DFT results

Al2GeI8 [C2/m] by HSE06 → calculated minimum direct band gap 3.55 eV
Ra2YWO6 [R-3m] by HSE06 → calculated minimum direct band gap 1.29 eV
monoclinic RuCaSiO5 [C2/c] by HSE06 → calculated minimum direct band gap 1.88 eV
orthorhombic FeCuPb2Sr2O6 [Pmc2_1] by HSE06 → calculated minimum direct band gap 2.78 eV, calculated SOC-corrected band gap 2.09 eV
orthorhombic LaPb2KCl8 [Pmmm] by r2SCAN+rVV10 → calculated minimum direct band gap 3.74 eV, calculated SOC-corrected band gap 3.27 eV
trigonal ThTe2 [P-3m1] by HSE06+D3 → calculated minimum direct band gap 1.95 eV, calculated SOC-corrected band gap 1.42 eV, density 7.32 g/cc, formation energy with respect to competing phases 198 meV per atom
monoclinic Mo2Cu3O10 [P2_1/c] by r2SCAN → calculated minimum direct band gap 0.46 eV
rhombohedral SrGeF [R-3m] by HSE06 → calculated minimum direct band gap 1.09 eV, calculated SOC-corrected band gap 1.09 eV
triclinic WMgCaBaN4 [P-1] by r2SCAN → calculated minimum direct band gap 2.04 eV
RbGaUBr6 [P-31c] by HSE06 → calculated minimum direct band gap 2.65 eV
trigonal Ge6W8Mo3As6Te6Se2S14 [P3] by HSE06 → calculated minimum direct band gap 0.83 eV
orthorhombic PbAlO4B [Pnma] by r2SCANh → calculated minimum direct band gap 4.20 eV
tetragonal MnBaAsF [P4/nmm] by HSE06 → calculated minimum direct band gap 1.86 eV
tetragonal BiCa2H [P4/nmm] by r2SCAN → calculated minimum direct band gap 1.54 eV, calculated SOC-corrected band gap 0.32 eV
TlPt2S3 [P-3m1] by HSE06 → calculated minimum direct band gap 1.77 eV, density 8.33 g/cc, formation energy with respect to competing phases -38 meV per atom
trigonal ZnYKCl6 [P-31c] by HSE06 → calculated minimum direct band gap 5.99 eV, calculated SOC-corrected band gap 5.97 eV